compound  symmetry  system  method  remark  result
RuRhCo  Pmm2, No. 25  -  PBEsol+DMFT  -  Sommerfeld constant 18.177 mJ/(mol K²)
hexagonal lithium potassium sulphate (KLiSO4)  -  -  r²SCAN  -  phonon contribution to the entropy (T = 50 K) 18.2 J/(mol K); phonon contribution to the entropy (T = 100 K) 51.8 J/(mol K); phonon contribution to the entropy (T = 200 K) 105.7 J/(mol K); phonon contribution to the entropy (T = 298 K) 148.4 J/(mol K); phonon contribution to the entropy (T = 600 K) 244.3 J/(mol K); phonon contribution to the entropy (T = 1000 K) 325.5 J/(mol K)
MnCoRhGa  F4̄3m, No. 216  -  r²SCAN  -  phonon contribution to the entropy (T = 50 K) 6.8 J/(mol K); phonon contribution to the entropy (T = 100 K) 32.8 J/(mol K); phonon contribution to the entropy (T = 200 K) 83.2 J/(mol K); phonon contribution to the entropy (T = 298 K) 118.8 J/(mol K); phonon contribution to the entropy (T = 600 K) 185.6 J/(mol K); phonon contribution to the entropy (T = 1000 K) 236.0 J/(mol K)
non-crystalline 56HfO₂·44ZrO₂  -  -  r2SCAN+rVV10  a learned potential made the glass  lattice vibrational entropy at 300 K 2.36 k_B per atom; zero point energy EZP 67.9 meV per atom
Zr₆C₃O₂N  C2/m, No. 12  -  r²SCAN  -  formation energy relative to the convex hull 14 meV per atom; cohesive energy Ec 7.45 eV/atom; density of states at the Fermi level 0.26 per eV per atom; bare electronic specific heat coefficient γ 7.4 mJ/(mol K²); mass per unit volume 6.90 g/cc
Pt2Co7Ni  P3m1  at 20 GPa  PBEsol+DMFT  -  Sommerfeld constant 143.3 mJ/(mol K²)
Mg₄Al₃Cr₄SbS₁₆  P2/m, No. 10  element: Sb  r2SCAN, harmonic, at constant volume  -  molar heat capacity at constant volume at 298 K (harmonic, r²SCAN) 610 J/(mol K)
VW₂Ru₅B₂  P4/mbm, No. 127  -  r²SCAN  -  formation energy relative to the convex hull 41 meV per atom; cohesive energy Ec 6.71 eV/atom; density of states at the Fermi level 0.38 per eV per atom; bare electronic specific heat coefficient γ 8.9 mJ/(mol K²); mass per unit volume 12.65 g/cc; formation energy per atom including spin-orbit coupling -0.260 eV/atom
caesium hexafluorophosphate (CsPF₆)  F4̄3m, No. 216  -  a learned potential, harmonic, at constant volume, without any electrons' part, on a structure that the potential relaxed and DFT didn't  -  harmonic phonon heat capacity at 298 K calculated with a machine-learned potential 144.0 J/(mol K)
LaRh₃GeB  Cmcm, No. 63  -  r²SCAN  -  formation energy relative to the convex hull 48 meV per atom; cohesive energy Ec 5.84 eV/atom; density of states at the Fermi level 0.28 per eV per atom; bare electronic specific heat coefficient γ 4.02 mJ/(mol K²); mass per unit volume 8.61 g/cc
Pd₂PtGe  Fmmm, No. 69  -  r²SCAN  -  formation energy relative to the convex hull 16 meV per atom; cohesive energy Ec 4.83 eV/atom; density of states at the Fermi level 0.15 per eV per atom; bare electronic specific heat coefficient γ 1.36 mJ/(mol K²); mass per unit volume 13.26 g/cc; formation energy per atom including spin-orbit coupling -0.374 eV/atom
dititanium carbide (Ti₂C)  P3̄m1, No. 164  -  PBEsol+DMFT  -  Sommerfeld constant 4.896 mJ/(mol K²)